DFT results

[HSE06+D3] magnesium scandium sulfide (R-3m, #166): cell volume V (hexagonal axes, Z = 3) = 503.1 Å³, volume per atom = 23.96 Å³
[r²SCAN+rVV10] magnesium cadmium sulfide MgCdS₂ (Pna2₁, #33): cell volume V = 379.5 Å³, number of formula units Z = 4
[MACE-MPA-0 (machine-learned potential)] Zr-Ni-In compound ZrNi₄In (F-43m, #216): cell volume V = 332.4 Å³, number of atoms in the cell = 24, volume per atom = 13.85 Å³
[CHGNet 0.3.0 (machine-learned potential)] Ta-Al compound TaAl₂ (I4/mmm, #139): cell volume V = 100.4 Å³, number of atoms in the cell = 6
[MS0] Hf-Ni-Cu-In compound HfNiCuIn (F-43m, #216): cell volume V (16 atoms) = 243.6 Å³, volume per atom = 15.23 Å³
[r²SCAN+D3(BJ)] Mg₂Cd₂SSe₃ (P3m1, #156): cell volume V = 209.9 Å³, number of formula units Z = 1
[vdW-DF] niobium tungsten molybdenum sulfide NbWMo₂S₈ (Imm2, #44): cell volume V = 484.8 Å³, number of formula units Z = 2, volume per atom = 20.20 Å³
[PBEsol] magnesium metasilicate (R32, #155): cell volume V (hexagonal axes) = 261.6 Å³, number of formula units Z = 6
[mBEEF] In-Au-Ag compound In₂Au₂Ag (P-3m1, #164): cell volume V (5 atoms) = 104.4 Å³, volume per atom = 20.87 Å³
[r²SCAN+rVV10] yttrium carbodiimide (R-3c, #167): cell volume V (hexagonal axes) = 1060 Å³, number of atoms in the cell = 66
[HSE12] La-Sc-Ru compound LaScRu (P4/nmm, #129): cell volume V = 139.7 Å³, number of formula units Z = 2
[rev-vdW-DF2] tin zinc oxide Sn₃ZnO₄ (R3m, #160): cell volume V (hexagonal axes, 24 atoms) = 407.8 Å³
[EAM (force field)] W-Pt compound WPt₂ (Cmcm, #63): cell volume V = 194.8 Å³, number of atoms in the cell = 12
[PBEsol] Cr-Ga compound Cr₄Ga (I4/m, #87): cell volume V (10 atoms) = 116.9 Å³, volume per atom = 11.69 Å³
[PBEsol] SnHg₃Se₂Te₂ (Pmmm, #47): cell volume V = 206.6 Å³, number of atoms in the cell = 8, volume per atom = 25.82 Å³
[HISS] InSnRbBr₂Cl₄ (C2, #5): cell volume V = 641.1 Å³, number of atoms in the cell = 18, volume per atom = 35.62 Å³
[rev-vdW-DF2] 2H-MoTe2 (P63/mmc): cell volume V (Z = 2) = 153.9 Å³
[PBEsol] lead bismuth zirconium oxide PbBi₂ZrO₆ (R32, #155): cell volume V (hexagonal axes, 30 atoms) = 488.8 Å³
[r²SCAN] hexagonal close-packed titanium: cell volume V = 34.60 Å³, number of atoms in the cell = 2
[CHGNet 0.3.0 (machine-learned potential)] Ti₂N₂O (C2/m, #12): cell volume V (Z = 6) = 301.1 Å³, volume per atom = 10.04 Å³
[PBEsol] gadolinium fluoride (P6₃/m, #176): cell volume V = 111.4 Å³, number of formula units Z = 2
[PBE] gallium aluminum nitride Ga₅AlN₆ (P31m, #157): cell volume V = 138.8 Å³, number of formula units Z = 1
[r²SCAN] Pb2MgF6 (P-31m): cell volume V (9 atoms) = 141.5 Å³
[PET-OMAD-S (machine-learned potential)] AlB₂N₃ (P3m1, #156): cell volume V = 44.30 Å³, number of atoms in the cell = 6
[r²SCAN] cesium strontium indium bromide CsSrInBr₆ (P312, #149): cell volume V = 388.6 Å³, number of atoms in the cell = 9
[r²SCAN+D4] PO₂Cl₃ (P2₁, #4): cell volume V = 269.8 Å³, number of formula units Z = 2
[PBEsol] Au-Ga compound AuGa₃ (P6₃/mmc, #194): cell volume V = 143.6 Å³, number of atoms in the cell = 8
[r²SCAN] Sc-Rh-Ga compound ScRhGa₂ (Cmcm, #63): cell volume V (Z = 4) = 264.2 Å³
[rev-vdW-DF2] arsenic telluride (C2, #5): cell volume V (20 atoms) = 587.0 Å³
[PBEsol] Rh-Pt compound Rh₄Pt₃ (Imm2, #44): cell volume V = 198.0 Å³, number of formula units Z = 2, volume per atom = 14.14 Å³
[r²SCAN] SnGeSe₄ (P-42₁m, #113): cell volume V (12 atoms) = 309.4 Å³
[MS2] L11 AgPt: cell volume V (hexagonal axes, 6 atoms) = 93.60 Å³, volume per atom = 15.60 Å³